First-principles data

[r²SCAN] YZrN2 [R-3m] (remark: without LO-TO splitting): highest zone-center phonon frequency = 542 cm-1
[r2SCAN+rVV10] K2MoS4 [Pnma], (001) surface: surface energy = 0.2 J/m2
[r²SCAN] SrMg₂Cd₄ [I4/mmm]: colour CIELAB (L*) = 89, colour CIELAB (a*) = -1, colour CIELAB (b*) = 1, colour CIELAB (C*) = 1
[r²SCAN] YP₃O₉ [C222₁]: bulk modulus = 82 GPa
[GGA-PBEsol] BaSn₂F₆ [Immm] (remark: without LO-TO splitting): highest zone-center phonon frequency = 310 cm-1
[r2SCAN+rVV10 with HSE06 band edges] Rb₆InP₃S₁₄ [C2/c], nitrogen at the sulfur position (NS), 8f site at (0.13, 0.39, 0.24), most favorable growth conditions for the defect: formation energy with Fermi level in mid gap = 2.06 eV
[r2SCAN shifted to the HSE06 gap] CdO [P6₃/mmc]: theoretical onset above band gap = 0.30 eV, onset of direct absorption at 10 per μm = 2.49 eV, direct absorption at 589 nm = 7.5 per μm, efficiency of an ideal solar cell 0.5 μm thick by direct absorption = 24.0 %
[r²SCAN] BaCa₂CuF₈ [P-1]: bulk over shear modulus = 2.47, longitudinal sound speed = 4.85 km/s, transverse sound speed = 2.48 km/s, mean sound speed = 2.78 km/s, Debye temperature = 336 K, minimum lattice thermal conductivity = 0.90 W/(m K)
[r2SCAN with hybrid band edges] a-AlBO₃–GaN interface (remark: a learned potential made the glass): hole barrier = 1.74 eV
[r2SCAN+rVV10] SrZnBr4 [I41/a]: hole mass (in the ab plane) = 1.9 m_e, hole mass (along c) = 17 m_e
[r²SCAN] Mn₄Al₃ [C2/m]: states at the Fermi level per eV per atom of its element (Mn 3d) = 0.93, states at the Fermi level per eV per atom of its element (Al 3p) = 0.30
[GGA-PBEsol] ScAgSe2 [P3m1]: static dielectric constant = 20
[r2SCAN+rVV10] Tl₃Cr₂PaSe₆ [C2/m]: magnetisation = 0.31 T, spin polarisation at Fermi level = 100 %
[HSE] CaCo₂Ge₂ [I4/mmm]: theoretical band gap = 0.0 eV
[r2SCAN+rVV10] Cr₂Rh₃ [I4/mmm]: volume = 13 Å³/atom
[PBEsol+DMFT] V₂AlN [R-3m], neutral missing aluminum atom (Va_Al), 28-atom supercell: largest lasting moment of a d shell in the paramagnet = 0.359 μB, largest instantaneous moment of a d shell = 1.868 μB
[r2SCAN+D3(BJ)] C2H6Cl2SO [P21]: lowest optical phonon at the zone centre (negative if imaginary) = 32.22 cm⁻¹
[r²SCAN] CuAgAu₄Zn₂ [R-3m]: theoretical band gap with spin-orbit coupling = 0.00 eV
[r2SCAN+rVV10] (100)-oriented RhPt₃Sb₈ surface [P2/m]: surface energy = 1.2 J/m2
[r²SCAN] Y₃MnGa₁₂ [P4/mmm]: shear modulus = 35.2 GPa, Young's modulus = 90.6 GPa, Poisson ratio = 0.29, density = 6.57 g/cm³, hydrostatic bulk modulus = 71.0 GPa, universal anisotropy index = 0.12
[PET-OMat-S (machine-learned potential)] BaRh₂GeP [I4mm] (remark: without LO-TO splitting): highest zone-center phonon frequency = 334 cm-1
[HSE12] Ba₄Pd₃Cu [Pmm2], gold at the palladium position (AuPd) (site 1 of 3), 1 in every 12 substituted: density of states within about 0.4 eV of the Fermi level = 0.415 states/eV per atom
[r²SCAN] Cu2Ga2Se3S [C2], at 300 K: lattice thermal conductivity (a) = 7.3 W/(m K), lattice thermal conductivity (b) = 6.9 W/(m K), lattice thermal conductivity (c) = 6.7 W/(m K)
[HSE] Re₂NS₂Cl₁₁ [C2/c]: theoretical least direct gap = 2.11 eV
[r²SCAN] HfIrGa [Pnma]: states at the Fermi level per eV per atom of its element (Hf 5d) = 0.60, states at the Fermi level per eV per atom of its element (Ir 5d) = 0.31, states at the Fermi level per eV per atom of its element (Ga 4s) = 0.026, states at the Fermi level per eV per atom of its element (Ga 4p) = 0.31
[r2SCAN+U] BaMo(AsO4)2 [P-3]: mean electron effective mass = 50.00 m_e
[r2SCAN+rVV10 with HSE06 band edges] CaMg₂N₂(0001) [P-3m1]/SnS(100) [Pnma] stack: conduction offset (film less substrate) = 1.89 eV
[r2SCAN+rVV10 with HSE06 band edges] MgTi₂O₅(001) [Cmcm]/GeTe(111) [Fm-3m] stack: valence offset (film less substrate) = -3.57 eV, conduction offset (film less substrate) = 0.600 eV
[r²SCAN] Co₂LiSi [Fm-3m], using the Co₂FeSi cell parameters: mean distance to the nearest neighbour = 2.425 Å, mean distance from the Li site to its 8 nearest neighbours = 2.425 Å
[SevenNet-0 (machine-learned potential)] Hf₃MoCo₂Ge₃ [Amm2]: bulk modulus = 167 GPa
[DFT-LDA] RbKZn₂As₂ [P-3m1]: volume = 25 Å³/atom
[HSE] CaMg₆ZnO₈ [P4/mmm], neutral missing oxygen atom (VO) (next to 2 Ca, 2 Mg and 2 Zn), 32-atom supercell: theoretical widest gap near the Fermi level = 1.964 eV, theoretical gap between filled and empty levels = 1.758 eV